DFT results

Compound & Functional & Remark & Result \\
\hline
Fm-3m Ag(110) on Pnma YAlO3(100) & r²SCAN+rVV10 & this method failed a lab check: work of separation & work of interfacial separation 1.02 J m-2 \\
In(101)/O-terminated PtCoO2(01−11) (delafossite structure) & r²SCAN+rVV10 & this method failed its lab check & work of separation (WoS) 2.11 J m-2; work of adhesion Wad (at most 2γ_metal) 1.03 J m-2; contact angle (CA) 0 degrees \\